At the RPBE level, In6 Ir3 Te1 (Fmm2, no. 42) (remark: −1.95 eV and −2.18 eV on other faces) shows an adsorption energy of CO by RPBE of -1.71 eV.